Computed values

At the DFT (r2SCAN) level, rhombohedral La$_6$RhIr$_2$Au (space group R3, #146) shows an absorption cross section per particle volume (C$_{abs}$/V) for a small sphere immersed in water, 400 to 700 nm of 17 μm²/μm³ and an absorption cross section per particle volume (C$_{abs}$/V) for a small sphere immersed in water, 700 to 1350 nm of 6.6 μm²/μm³.
According to DFT (r2SCAN), LaB2O4Cl (space group P-1) has a minimum B–O interatomic distance of 1.32 Å, a minimum La–O interatomic distance of 2.41 Å and a minimum B–Cl interatomic distance of 2.86 Å.